First-principles data

[r2SCAN] ScPdP in Pnma: average Bader volume of Sc = 10.4 Å³, average Bader volume of Pd = 17.7 Å³, average Bader volume of P = 19.2 Å³
[r2SCAN] Hf₃NbRu₂ in P4/mmm: plasma frequency = 4.79 eV, root-mean-square Fermi velocity = 4.96 ×10⁵ m/s, ρλ = 11.3 ×10⁻¹⁶ Ω m², smallest principal plasma frequency = 3.78 eV, ω_p,max = 5.23 eV, ρλ product along the best axis = 9.37 ×10⁻¹⁶ Ω m²
[a fit to the RPA's screening (on r²SCAN's bands)] LaAsO4 in I41/a: screening parameter = 1.43 Å⁻¹
[r2SCAN] Al₃N₄Y in Cm, XPS Y 3d signal, reference: yttrium, in space group 194: electron binding energy with the valence band edge E_v taken as zero = 153.99 eV, core-level binding energy shift = -1.81 eV, ΔBE (initial-state contribution) = -3.70 eV, BE shift due to core-hole screening = 1.89 eV
[r²SCAN+rVV10] cubic GaN(110) on a monoclinic Ga₂O₃(100) substrate: work of separation = 1.52 J/m^2, d_min (film–substrate) = 1.98 Å, interfacial dipole shift = 0.71 eV
[rev-vdW-DF2] S₈Ta₂VW in P3m1 (remark: doubtful): near-Fermi-level density of states (DOS, window half-width ≈ 0.4 eV) = 0.459 states/eV per atom, spin polarization P close to the Fermi level = -8.95 %
[r²SCAN+rVV10] ClCs₂HfI₅ in I4mm: formation energy = -1.61 eV atom⁻¹
[r²SCAN+rVV10] C₃BiH₉ in P1̄: average on-site force constant of C = 676 N/m, average on-site force constant of Bi = 237 N/m, average on-site force constant of H = 217 N/m
[r2SCAN] SrPt2ZnAl in I-4m2: zz component of the Sr electric-field-gradient tensor in its principal axis system = 5.26 ×10²¹ V/m², electric field gradient asymmetry η at the strontium nucleus = 0.00, abs(C_Q) for Sr = 38.8 MHz, highest-frequency Sr NQR line = 6.46 MHz, zz component of the Zn electric-field-gradient tensor in its principal axis system = 1.91 ×10²¹ V/m², electric field gradient asymmetry η at the zinc nucleus = 0.00
[HSE06] CaSe₄Zn₃ in Pm: theoretical E_g^dir = 2.359 eV
[r2SCAN] ScNbPd2Sn2 in Pmn21: Sc rms displacement from equilibrium along a, ⟨u_a²⟩^(1/2), at 298 K = 0.075 Å, u_rms(Sc) along b at 298 K = 0.077 Å, Sc c-axis RMS displacement at 298 K = 0.075 Å, Nb rms displacement from equilibrium along a, ⟨u_a²⟩^(1/2), at 298 K = 0.066 Å, u_rms(Nb) along b at 298 K = 0.066 Å, Nb c-axis RMS displacement at 298 K = 0.066 Å
[MACE-MPA-0 (machine-learned potential)] Ba3Lu2Se6 in I4/mmm: elastic constant C44 = 6.02 GPa, Poisson's ratio (Hill) = 0.382, longitudinal sound velocity v_l (polycrystalline) = 3.148 km/s, aggregate shear-wave velocity V_S = 1.374 km/s, Debye temperature from elastic constants = 143.2 K
[r²SCAN+rVV10] As₂GaIn in I4̄2d, 600 K: median mean free path of heat carriers = 120 nm, median v_g (heat carriers) = 2.4 km/s, median lifetime of heat-carrying phonons = 46 ps
[r2SCAN] HO₆OsSr₂ in P1: mean Os spin magnetic moment including the spin polarization it induces = 1 μ_B
[r2SCAN] CaGa2S4 in Cccm: shear modulus G = 26.2 GPa, E = 65.6 GPa, transverse contraction ratio = 0.25, theoretical density = 3.29 g/cm³, bulk modulus of elasticity = 41.9 GPa, A_U = 0.97
[r2SCAN] LaRuSi₂ in P2₁/m: volume-normalised absorption cross-section of a small spherical particle in water over 400–700 nm = 13 μm²/μm³, volume-normalised absorption cross-section of a small spherical particle in water over 700–1350 nm = 6.5 μm²/μm³
[r²SCAN+U] SrCr2F6 in C2/m: specific heat capacity at constant volume c_V (T = 298 K) = 0.641 J/(g K)
[r2SCAN] C₃Cr₄Ga₃Ti₂ in C2/c: magnetic moment per atom = 0.00 μB per atom
[AM05] Nb₃S in Pm3̄n: formation energy = -0.27 eV atom⁻¹
[PBEsol] HfS₂SnTe₂ in Imma: near-Fermi-level density of states (DOS, window half-width ≈ 0.4 eV) = 0.330 states/eV per atom
[r2SCAN] Co₆MoV in P4/mmm: average Bader volume of V = 9.0 Å³, average Bader volume of Mo = 12.5 Å³, average Bader volume of Co = 11.1 Å³
[r²SCAN0] Mn₄Nb₂O₉ in P3̄c1: formation energy = -2.59 eV atom⁻¹
[HSE06 with spin–orbit coupling] Ag₂Se₃Si in P2₁/c, negative charge carriers (e⁻): maximum S²σ/τ at 300 K = 1.7 ×10¹⁰ W/(m K² s), maximum S²σ/τ at 600 K = 4.6 ×10¹⁰ W/(m K² s), maximum S²σ/τ at 900 K = 12 ×10¹⁰ W/(m K² s)
[HISS] Ag₂AuBiCa₄ in R3̄m: bulk elastic modulus = 37 GPa